DFT results

Task: estimate the r2SCAN result for CrMnAs2 (Pmma).
Answer: mean net atomic charge of Cr from Bader analysis 0.98 e, mean net atomic charge of Mn from Bader analysis 0.93 e and mean net atomic charge of As from Bader analysis -0.96 e

Task: estimate the r2SCAN+rVV10 result for Y4Sb3Se (Cmmm).
Answer: cell volume per atom 28.1 Å^3/atom